Simulation summary

Within r²SCAN, AlGa$_2$P$_3$ in Cm (external pressure of 2 GPa) is found to have a longest distance from P to its first shell of neighbours of 2.359 Å and a change in volume of -2.122 %.